Sc$_{2}$MnRh$_{5}$B$_{2}$ [P4/mbm, #127] was studied in DFT (PBE), where its unit cell volume equals 269.0 Å³ and its number of atoms in the cell equals 20.

Within DFT (r2SCAN), CdP2 [I4122] is found to have a volume of the unit cell of 269.1 Å³, a number of atoms in the cell of 12 and a volume per atom of 22.42 Å³.